We ran HSE06 hybrid DFT on WCeO4Cl (Pc, monoclinic) (remark: in its own antiferromagnetic order) and found that its total spin moment is 0.00 μB/formula unit.
We ran vdW-DF-cx on Co3Rh2 (I4/mmm, tetragonal) and found that its total spin moment is 4.92 μB/formula unit.
We ran r2SCAN meta-GGA on PtY2Ge2 (C2/m, monoclinic) and found that its total spin moment is 0.32 μB/formula unit.
When Zr2NTe (R3m, rhombohedral) is calculated with r2SCAN meta-GGA, the total spin moment is 0.00 μB/formula unit.
When AlZnNbSi (Imm2, orthorhombic) is calculated with r2SCAN meta-GGA, the total spin moment is 0.00 μB/formula unit.
We ran DFT (PBE) on Th3CN2 (P-3m1) and found that its total spin moment is 0.00 μB/formula unit.
We ran r2SCAN meta-GGA on α-Al2O3 (R-3c) and found that its total spin moment is 0.00 μB/formula unit.
We ran r2SCAN meta-GGA on Zr2O (Imma, orthorhombic) and found that its total spin moment is 0.00 μB/formula unit.
We ran DFT (PBE) on RuNbAs (Pnma, orthorhombic) and found that its total spin moment is 0.00 μB/formula unit.
We ran r2SCAN meta-GGA on Pt2Sb (I4/mmm) and found that its total spin moment is 0.00 μB/formula unit.
When GaMn2Zn2BiTe4 (Pmn2_1, orthorhombic) is calculated with r²SCAN+rVV10, the total spin moment is 0.00 μB/formula unit.
When TiLiSiO4 (P4_122, tetragonal) is calculated with HSE06 hybrid DFT, the total spin moment is 0.00 μB/formula unit.
We ran vdW-DF3-opt2 on alpha-SnO (P4/nmm) and found that its total spin moment is 0.00 μB/formula unit.
We ran vdW-DF-C09 on Pt6MoCr (P-6m2, hexagonal) (remark: another spin order may be lower) and found that its total spin moment is 2.71 μB/formula unit.
We ran r2SCAN meta-GGA on PtNi2P6 (P2_1/c, monoclinic) and found that its total spin moment is 0.00 μB/formula unit.
When scheelite-type OsKO4 is calculated with r2SCAN meta-GGA, the total spin moment is 0.00 μB/formula unit.